Simulation summary

MoSbO4 [P-421m]; r2SCAN+U; conventional cell volume (12 atoms) 143.6 Å³
CO2 [#62]; r2SCAN+D3(BJ); cell volume (12 atoms) 163.3 Å³